Compound & Space group & Theory & Result \\
\hline
ZnCd3Se4 & P-43m & Stillinger-Weber (force field) & unit cell volume 211.2 Å³; number of formula units Z 1 \\
AgCuBeGeTe$_{4}$ & I$\bar{4}$ & vdW-DF2 & unit cell volume 492.7 Å³; number of atoms in the cell 16 \\
CuPd$_{4}$La & Cmmm & r2SCAN+SOC & unit cell volume (12 atoms) 213.3 Å³ \\
Np$_{2}$BiNa$_{3}$Se$_{6}$ & C2/m & r2SCAN+rVV10 & unit cell volume 639.4 Å³; number of formula units Z 2 \\
Zn$_{6}$Au$_{6}$Hf & P6/mmm & r2SCAN & unit cell volume 208.9 Å³; number of atoms in the cell 13; volume per atom 16.07 Å³ \\
GeTe2 & Ibam & r2SCAN+rVV10 & unit cell volume 414.7 Å³; number of atoms in the cell 12 \\
SiGe & I$\bar{4}$ & MS2 & unit cell volume 427.5 Å³; number of formula units Z 10 \\
wurtzite FeN & P6$_{3}$mc & PBE & unit cell volume (4 atoms) 37.96 Å³; volume per atom 9.490 Å³ \\
Zr$_{3}$Si$_{4}$SbSe & Amm2 & r2SCAN & unit cell volume 667.1 Å³; number of atoms in the cell 36 \\
BaHfAs2O8 & P-3 & SevenNet-0 (machine-learned potential) & unit cell volume (Z = 1) 195.9 Å³; volume per atom 16.33 Å³ \\
KCdCO$_{3}$H & P$\bar{6}$m2 & PBEsol & unit cell volume (Z = 1) 92.78 Å³ \\
N$_{2}$SI$_{2}$ & P2$_{1}$/c & r2SCAN+D3(BJ) & unit cell volume 568.0 Å³; number of formula units Z 4; volume per atom 28.40 Å³ \\
Sn$_{3}$In$_{3}$Ag$_{4}$ & P2/c & PET-OMat-S (machine-learned potential) & unit cell volume (20 atoms) 493.0 Å³ \\
B1 NaBr & - & vdW-DF3-opt2 & unit cell volume (8 atoms) 207.6 Å³ \\
Cu7Te & Fm-3m & r2SCAN & unit cell volume (32 atoms) 419.4 Å³ \\
GaCo$_{5}$ & C2/m & r2SCAN & unit cell volume (Z = 2) 135.5 Å³ \\